{"formula": "FeGeAs", "sg": "Pmn21", "xc": "r2SCAN", "maximum on-site magnetic moment [μ_B]": 2.01, "volume magnetization μ_0M [T]": 0.00, "absolute value of the spin polarization at E_F [%]": 0.00, "energy gain of the FM state over the most stable alternative spin configuration [meV per magnetic atom]": -100}
{"formula": "MnFeSi2", "sg": "Fm-3m", "xc": "OFR2", "enthalpy of formation [eV atom⁻¹]": -0.37}
{"formula": "Zn5MgSc6", "sg": "Immm", "xc": "r2SCAN", "lightness in the CIE L*a*b* color space": 76, "a*": 0.00, "b*": 1, "C*_ab": 1}
{"formula": "Mn6TiSi6", "sg": "P6/mmm", "xc": "r2SCAN", "resistivity × MFP, worst axis [×10⁻¹⁶ Ω m²]": 42.7}